DFT results

According to r2SCAN + spin-orbit coupling, electron carriers in Hf2Ni4Sb4Zr [I-42m, tetragonal] (remark: The undoped crystal's own electrons and holes change the coefficient by 10 μV/K or more up to 10¹⁸ per cm³ at 600 K and up to 10¹⁹ at 900 K, and the second set's often at heavier doping and lower temperature too. Those values hang on the gap, and on giving electrons and holes the same relaxation time. HSE06 gives these bands a gap of 0.87 eV) has a maximum power factor per unit relaxation time (PF/τ) at room temperature of 14 ×10¹⁰ W/(m K² s), a maximum power factor per unit relaxation time (PF/τ) at 600 K of 44 ×10¹⁰ W/(m K² s) and a maximum power factor per unit relaxation time (PF/τ) at 900 K of 77 ×10¹⁰ W/(m K² s).
According to r2SCAN + spin-orbit coupling, electron carriers in O4SiZn2 [I-42m, tetragonal] has a maximum power factor per unit relaxation time (PF/τ) at room temperature of 2.5 ×10¹⁰ W/(m K² s), a maximum power factor per unit relaxation time (PF/τ) at 600 K of 7.0 ×10¹⁰ W/(m K² s) and a maximum power factor per unit relaxation time (PF/τ) at 900 K of 13 ×10¹⁰ W/(m K² s).
At the HSE06 + spin-orbit coupling level, electrons in AgNbO3 [Cmcm] shows a maximum power factor per unit relaxation time (PF/τ) at room temperature of 22 ×10¹⁰ W/(m K² s), a maximum power factor per unit relaxation time (PF/τ) at 600 K of 60 ×10¹⁰ W/(m K² s) and a maximum power factor per unit relaxation time (PF/τ) at 900 K of 98 ×10¹⁰ W/(m K² s).
At the HSE06 + spin-orbit coupling level, electrons in wolframite-type MgMoO4 [P2/c] shows a maximum power factor per unit relaxation time (PF/τ) at room temperature of 5.9 ×10¹⁰ W/(m K² s), a maximum power factor per unit relaxation time (PF/τ) at 600 K of 16 ×10¹⁰ W/(m K² s) and a maximum power factor per unit relaxation time (PF/τ) at 900 K of 25 ×10¹⁰ W/(m K² s).
According to HSE06 + spin-orbit coupling, electron carriers in ordered BaTe0.5Se0.5 [Pmmn, orthorhombic] has a maximum power factor per unit relaxation time (PF/τ) at room temperature of 10 ×10¹⁰ W/(m K² s), a maximum power factor per unit relaxation time (PF/τ) at 600 K of 28 ×10¹⁰ W/(m K² s) and a maximum power factor per unit relaxation time (PF/τ) at 900 K of 51 ×10¹⁰ W/(m K² s).
According to r2SCAN + spin-orbit coupling, free holes in MoTe2 [P-6m2, hexagonal] (remark: The undoped crystal's own electrons and holes change the coefficient by 10 μV/K or more up to 10¹⁹ per cm³ at 900 K, and the second set's often at heavier doping and lower temperature too. Those values hang on the gap, and on giving electrons and holes the same relaxation time. r2SCAN usually makes a gap too narrow. HSE06 gives these bands a gap of 1.17 eV) has a maximum power factor per unit relaxation time (PF/τ) at room temperature of 9.4 ×10¹⁰ W/(m K² s), a maximum power factor per unit relaxation time (PF/τ) at 600 K of 27 ×10¹⁰ W/(m K² s) and a maximum power factor per unit relaxation time (PF/τ) at 900 K of 46 ×10¹⁰ W/(m K² s).
At the r2SCAN + spin-orbit coupling level, electron carriers in Ba2S4Si [P21/m, monoclinic] shows a maximum power factor per unit relaxation time (PF/τ) at room temperature of 9.8 ×10¹⁰ W/(m K² s), a maximum power factor per unit relaxation time (PF/τ) at 600 K of 24 ×10¹⁰ W/(m K² s) and a maximum power factor per unit relaxation time (PF/τ) at 900 K of 37 ×10¹⁰ W/(m K² s).
According to r2SCAN + spin-orbit coupling, free holes in RbSb2Se4 [P-1, triclinic] (remark: The undoped crystal's own electrons and holes change the coefficient by 10 μV/K or more up to 10¹⁸ per cm³ at 900 K, and the second set's often at heavier doping and lower temperature too. Those values hang on the gap, and on giving electrons and holes the same relaxation time. r2SCAN usually makes a gap too narrow. HSE06 gives these bands a gap of 1.56 eV) has a maximum power factor per unit relaxation time (PF/τ) at room temperature of 6.6 ×10¹⁰ W/(m K² s), a maximum power factor per unit relaxation time (PF/τ) at 600 K of 14 ×10¹⁰ W/(m K² s) and a maximum power factor per unit relaxation time (PF/τ) at 900 K of 19 ×10¹⁰ W/(m K² s).
At the r2SCAN + spin-orbit coupling level, electrons in alpha-SnS [Pnma] (remark: The undoped crystal's own electrons and holes change the coefficient by 10 μV/K or more up to 10¹⁸ per cm³ at 600 K and up to 10¹⁹ at 900 K, and the second set's often at heavier doping and lower temperature too. Those values hang on the gap, and on giving electrons and holes the same relaxation time. r2SCAN usually makes a gap too narrow. HSE06 gives these bands a gap of 0.66 eV) shows a highest power factor normalised by the relaxation time at 600 K with a Seebeck coefficient of magnitude no less than 100 microvolts per K of 9.9 ×10¹⁰ W/(m K² s) and a highest power factor normalised by the relaxation time at 900 K with a Seebeck coefficient of magnitude no less than 100 microvolts per K of 21 ×10¹⁰ W/(m K² s).
At the r2SCAN + spin-orbit coupling level, electron carriers in tetragonal OSZr [P4/nmm, tetragonal] shows a maximum power factor per unit relaxation time (PF/τ) at room temperature of 3.1 ×10¹⁰ W/(m K² s), a maximum power factor per unit relaxation time (PF/τ) at 600 K of 8.5 ×10¹⁰ W/(m K² s) and a maximum power factor per unit relaxation time (PF/τ) at 900 K of 15 ×10¹⁰ W/(m K² s).
According to r2SCAN + spin-orbit coupling, electron carriers in GeO4Pd [C2/m, monoclinic] has a maximum power factor per unit relaxation time (PF/τ) at room temperature of 15 ×10¹⁰ W/(m K² s), a maximum power factor per unit relaxation time (PF/τ) at 600 K of 51 ×10¹⁰ W/(m K² s) and a maximum power factor per unit relaxation time (PF/τ) at 900 K of 77 ×10¹⁰ W/(m K² s).
According to r2SCAN + spin-orbit coupling, electron carriers in Ga2Se4Te [I4/m, tetragonal] has a maximum power factor per unit relaxation time (PF/τ) at room temperature of 18 ×10¹⁰ W/(m K² s), a maximum power factor per unit relaxation time (PF/τ) at 600 K of 49 ×10¹⁰ W/(m K² s) and a maximum power factor per unit relaxation time (PF/τ) at 900 K of 70 ×10¹⁰ W/(m K² s).
According to r2SCAN + spin-orbit coupling, electron carriers in BaO4W [Cmcm, orthorhombic] has a maximum power factor per unit relaxation time (PF/τ) at room temperature of 7.5 ×10¹⁰ W/(m K² s), a maximum power factor per unit relaxation time (PF/τ) at 600 K of 20 ×10¹⁰ W/(m K² s) and a maximum power factor per unit relaxation time (PF/τ) at 900 K of 34 ×10¹⁰ W/(m K² s).
At the r2SCAN + spin-orbit coupling level, electron carriers in O3SnSr [R-3c, rhombohedral] shows a maximum power factor per unit relaxation time (PF/τ) at room temperature of 2.5 ×10¹⁰ W/(m K² s), a maximum power factor per unit relaxation time (PF/τ) at 600 K of 6.8 ×10¹⁰ W/(m K² s) and a maximum power factor per unit relaxation time (PF/τ) at 900 K of 12 ×10¹⁰ W/(m K² s).
According to HSE06 + spin-orbit coupling, electron carriers in BaCaMgSb2 [Cmc21, orthorhombic] has a highest power factor normalised by the relaxation time at 600 K with a Seebeck coefficient of magnitude no less than 100 microvolts per K of 9.6 ×10¹⁰ W/(m K² s) and a highest power factor normalised by the relaxation time at 900 K with a Seebeck coefficient of magnitude no less than 100 microvolts per K of 19 ×10¹⁰ W/(m K² s).
At the HSE06 + spin-orbit coupling level, electron carriers in N2Sr2Zn [I4/mmm, tetragonal] shows a highest power factor normalised by the relaxation time at room temperature with a Seebeck coefficient of magnitude no less than 100 microvolts per K of 3.0 ×10¹⁰ W/(m K² s).
According to HSE06 + spin-orbit coupling, free holes in Bi2OSr4 [P21/m, monoclinic] has a maximum power factor per unit relaxation time (PF/τ) at room temperature of 2.9 ×10¹⁰ W/(m K² s), a maximum power factor per unit relaxation time (PF/τ) at 600 K of 9.3 ×10¹⁰ W/(m K² s) and a maximum power factor per unit relaxation time (PF/τ) at 900 K of 15 ×10¹⁰ W/(m K² s).
According to HSE06 + spin-orbit coupling, free holes in AlHf2Ni2Sb [I-42d, tetragonal] has a maximum power factor per unit relaxation time (PF/τ) at room temperature of 18 ×10¹⁰ W/(m K² s), a maximum power factor per unit relaxation time (PF/τ) at 600 K of 42 ×10¹⁰ W/(m K² s) and a maximum power factor per unit relaxation time (PF/τ) at 900 K of 53 ×10¹⁰ W/(m K² s).
According to r2SCAN + spin-orbit coupling, electron carriers in Ag2GeMgTe4 [I-42m, tetragonal] (remark: The undoped crystal's own electrons and holes change the coefficient by 10 μV/K or more up to 10¹⁹ per cm³ at 600 K and up to 10²⁰ at 900 K, and the second set's often at heavier doping and lower temperature too. Those values hang on the gap, and on giving electrons and holes the same relaxation time. r2SCAN usually makes a gap too narrow. HSE06 gives these bands a gap of 0.60 eV) has a maximum power factor per unit relaxation time (PF/τ) at room temperature of 5.0 ×10¹⁰ W/(m K² s), a maximum power factor per unit relaxation time (PF/τ) at 600 K of 14 ×10¹⁰ W/(m K² s) and a maximum power factor per unit relaxation time (PF/τ) at 900 K of 25 ×10¹⁰ W/(m K² s).
At the r2SCAN + spin-orbit coupling level, electrons in BiAuOS [C2/m] (remark: The undoped crystal's own electrons and holes change the coefficient by 10 μV/K or more up to 10¹⁹ per cm³ at 300 K, up to 10²⁰ at 600 K and up to 10²⁰ at 900 K, and the second set's often at heavier doping and lower temperature too. Those values, of which some even have their sign reversed, hang on the overlap, and on giving electrons and holes the same relaxation time. r2SCAN can close a real gap. HSE06 gives these bands a gap of 0.03 eV) shows a maximum power factor per unit relaxation time (PF/τ) at room temperature of 1.8 ×10¹⁰ W/(m K² s), a maximum power factor per unit relaxation time (PF/τ) at 600 K of 7.4 ×10¹⁰ W/(m K² s) and a maximum power factor per unit relaxation time (PF/τ) at 900 K of 17 ×10¹⁰ W/(m K² s).
At the r2SCAN + spin-orbit coupling level, electrons in Cs3BP2 [C2/c] shows a highest power factor normalised by the relaxation time at room temperature with a Seebeck coefficient of magnitude no less than 100 microvolts per K of 10 ×10¹⁰ W/(m K² s).
At the r2SCAN + spin-orbit coupling level, electrons in Ba3Ta2O8 [R-3m] shows a maximum power factor per unit relaxation time (PF/τ) at room temperature of 2.8 ×10¹⁰ W/(m K² s), a maximum power factor per unit relaxation time (PF/τ) at 600 K of 7.6 ×10¹⁰ W/(m K² s) and a maximum power factor per unit relaxation time (PF/τ) at 900 K of 17 ×10¹⁰ W/(m K² s).
According to HSE06 + spin-orbit coupling, electron carriers in BaBi2OSr3 [I4mm, tetragonal] has a highest power factor normalised by the relaxation time at 900 K with a Seebeck coefficient of magnitude no less than 100 microvolts per K of 12 ×10¹⁰ W/(m K² s).
According to HSE06 + spin-orbit coupling, free holes in As4HgMgSn2 [I-4, tetragonal] has a highest power factor normalised by the relaxation time at room temperature with a Seebeck coefficient of magnitude no less than 100 microvolts per K of 6.1 ×10¹⁰ W/(m K² s) and a highest power factor normalised by the relaxation time at 600 K with a Seebeck coefficient of magnitude no less than 100 microvolts per K of 27 ×10¹⁰ W/(m K² s).
According to r2SCAN + spin-orbit coupling, electron carriers in C2CsN5 [C2/c, monoclinic] (remark: The electrons are so heavy that they may hop rather than move in bands, which the calculation assumes) has a maximum power factor per unit relaxation time (PF/τ) at room temperature of 7.6 ×10¹⁰ W/(m K² s), a maximum power factor per unit relaxation time (PF/τ) at 600 K of 9.3 ×10¹⁰ W/(m K² s) and a maximum power factor per unit relaxation time (PF/τ) at 900 K of 10 ×10¹⁰ W/(m K² s).
At the r2SCAN + spin-orbit coupling level, free holes in Cs2I6Pd [Fm-3m, cubic] (remark: The undoped crystal's own electrons and holes change the coefficient by 10 μV/K or more up to 10²⁰ per cm³ at 300 K, up to 10²⁰ at 600 K and up to 10²¹ at 900 K, and the second set's often at heavier doping and lower temperature too. Those values, of which some even have their sign reversed, hang on the gap, and on giving electrons and holes the same relaxation time. r2SCAN usually makes a gap too narrow. HSE06 gives these bands a gap of 0.40 eV) shows a maximum power factor per unit relaxation time (PF/τ) at room temperature of 17 ×10¹⁰ W/(m K² s), a maximum power factor per unit relaxation time (PF/τ) at 600 K of 38 ×10¹⁰ W/(m K² s) and a maximum power factor per unit relaxation time (PF/τ) at 900 K of 35 ×10¹⁰ W/(m K² s).
At the r2SCAN + spin-orbit coupling level, holes in TlInS2-III [P63/mmc] (remark: The undoped crystal's own electrons and holes change the coefficient by 10 μV/K or more up to 10¹⁸ per cm³ at 600 K and up to 10¹⁹ at 900 K, and the second set's often at heavier doping and lower temperature too. Those values hang on the gap, and on giving electrons and holes the same relaxation time. r2SCAN usually makes a gap too narrow. HSE06 gives these bands a gap of 0.82 eV) shows a maximum power factor per unit relaxation time (PF/τ) at room temperature of 7.4 ×10¹⁰ W/(m K² s) and a maximum power factor per unit relaxation time (PF/τ) at 600 K of 16 ×10¹⁰ W/(m K² s).
According to HSE06 + spin-orbit coupling, electron carriers in Ag2Ga2S3Se [C2, monoclinic] has a maximum power factor per unit relaxation time (PF/τ) at room temperature of 1.7 ×10¹⁰ W/(m K² s), a maximum power factor per unit relaxation time (PF/τ) at 600 K of 4.6 ×10¹⁰ W/(m K² s) and a maximum power factor per unit relaxation time (PF/τ) at 900 K of 8.2 ×10¹⁰ W/(m K² s).
At the HSE06 + spin-orbit coupling level, free holes in F6MgSi [R-3, rhombohedral] (remark: The holes are so heavy that they may hop rather than move in bands, which the calculation assumes) shows a maximum power factor per unit relaxation time (PF/τ) at room temperature of 19 ×10¹⁰ W/(m K² s), a maximum power factor per unit relaxation time (PF/τ) at 600 K of 21 ×10¹⁰ W/(m K² s) and a maximum power factor per unit relaxation time (PF/τ) at 900 K of 19 ×10¹⁰ W/(m K² s).
At the HSE06 + spin-orbit coupling level, electron carriers in Ag2F7InMg [Imma, orthorhombic] shows a maximum power factor per unit relaxation time (PF/τ) at room temperature of 3.0 ×10¹⁰ W/(m K² s), a maximum power factor per unit relaxation time (PF/τ) at 600 K of 8.5 ×10¹⁰ W/(m K² s) and a maximum power factor per unit relaxation time (PF/τ) at 900 K of 15 ×10¹⁰ W/(m K² s).
According to r2SCAN + spin-orbit coupling, electron carriers in anti-Ruddlesden-Popper Ba4OSb2 [I4/mmm, tetragonal] (remark: The undoped crystal's own electrons and holes change the coefficient by 10 μV/K or more up to 10¹⁸ per cm³ at 900 K, and the second set's often at heavier doping and lower temperature too. Those values hang on the gap, and on giving electrons and holes the same relaxation time. r2SCAN usually makes a gap too narrow. HSE06 gives these bands a gap of 0.95 eV) has a highest power factor normalised by the relaxation time at room temperature with a Seebeck coefficient of magnitude no less than 100 microvolts per K of 2.5 ×10¹⁰ W/(m K² s) and a highest power factor normalised by the relaxation time at 600 K with a Seebeck coefficient of magnitude no less than 100 microvolts per K of 6.4 ×10¹⁰ W/(m K² s).
According to HSE06 + spin-orbit coupling, free holes in As2Hg [P-3m1, trigonal] has a maximum power factor per unit relaxation time (PF/τ) at room temperature of 10 ×10¹⁰ W/(m K² s), a maximum power factor per unit relaxation time (PF/τ) at 600 K of 24 ×10¹⁰ W/(m K² s) and a maximum power factor per unit relaxation time (PF/τ) at 900 K of 37 ×10¹⁰ W/(m K² s).